| formula | space group | method | remark | result |
|---|---|---|---|---|
| Ni7Pd5 | C2/m | r²SCAN | - | cell volume V (Z = 2) 303.6 Å³ |
| orthorhombic FeNbTe5 | Cmcm | r²SCAN+rVV10 | - | cell volume V 762.4 Å³; number of atoms in the cell 28 |
| orthorhombic GaAlN2 | Pmn21 | PET-OMat-S (machine-learned potential) | - | cell volume V 89.45 Å³; number of formula units Z 2 |
| Pd8Sn2Bi | C2/m | HSE06 | - | cell volume V 371.9 Å³; number of formula units Z 2 |
| cubic CsF | F-43m | PBEsol | - | cell volume V (8 atoms) 275.4 Å³ |
| rhombohedral Ta2Si5C7 | R3m | PBEsol | - | cell volume V (hexagonal axes, 42 atoms) 479.2 Å³; volume per atom 11.41 Å³ |
| MoPd2 | I4/mmm | optB88-vdW | - | cell volume V (Z = 2) 91.58 Å³ |
| cubic La2ZnGa | Fm-3m | r²SCAN | - | cell volume V (16 atoms) 427.5 Å³ |
| monoclinic Ba6SnPb2Ge3 | C2 | r²SCAN | - | cell volume V 894.9 Å³; number of formula units Z 2 |
| C5FeO5 | C2/c | PET-OMat-S+D3(BJ) (machine-learned potential) | - | cell volume V (Z = 4) 693.9 Å³ |
| monoclinic Na3B5O8S | P21/c | r²SCAN | - | cell volume V 779.3 Å³; number of formula units Z 4 |
| triclinic Mg4Mn5Te3O18 | P-1 | r²SCAN+U | - | cell volume V 700.8 Å³; number of atoms in the cell 60 |
| orthorhombic Ca4CuAuN2 | Amm2 | r²SCAN | - | cell volume V (16 atoms) 310.1 Å³ |
| tetragonal NiBiO4 | I41md | PBEsol | - | cell volume V 277.3 Å³; number of formula units Z 4 |
| orthorhombic BaAl2ON2 | Pca21 | r²SCAN+rVV10 | - | cell volume V 340.3 Å³; number of atoms in the cell 24; volume per atom 14.18 Å³ |
| rhombohedral MnNi4 | R-3m | PBEsol | - | cell volume V (hexagonal axes) 154.8 Å³; number of atoms in the cell 15 |
| α-B6O | - | HSE06+D3 | - | cell volume V (hexagonal axes, Z = 6) 299.9 Å³ |
| triclinic C14H18Br2At2N2 | P-1 | r²SCAN+rVV10 | - | cell volume V 461.0 Å³; number of formula units Z 1 |
| cubic Sc6In2O | Fm-3m | r²SCAN+D3(BJ) | - | cell volume V 709.4 Å³; number of atoms in the cell 36 |
| Ba2SrSnTe4 | Amm2 | PET-OMAD-S (machine-learned potential) | - | cell volume V (32 atoms) 1229 Å³ |
| WMoN2 | P-3m1 | PBE | - | cell volume V 40.54 Å³; number of formula units Z 1 |
| AgCu2AsS4 | I-4 | HSE06+D3 | - | cell volume V 303.0 Å³; number of formula units Z 2 |
| hexagonal MoCrP2 | P63/mmc | r²SCAN | - | cell volume V (Z = 2) 114.7 Å³; volume per atom 14.34 Å³ |
| SnO | Pmn21 | LDA | doubtful: it relaxed to a cell whose proportions differ from the given one's by over 8% | cell volume V (Z = 2) 67.50 Å³ |